Computed values

| formula | space group | theory | result |
|---|---|---|---|
| rhombohedral Cu₉Ge | R3̄, No. 148 | DFT (r2SCAN) | unit cell volume (hexagonal axes) 2474 Å³; number of atoms in the cell 210 |
| AlB2-type YB2 | P6/mmm | DFT (LDA) | unit cell volume (Z = 1) 34.58 Å³ |
| hexagonal SnBa₃N | P6₃/mmc, No. 194 | r2SCANh | unit cell volume 346.3 Å³; number of formula units Z 2 |
| BaSiP2 | C2/c | hybrid DFT (HSE06) | unit cell volume 1578 Å³; number of formula units Z 16 |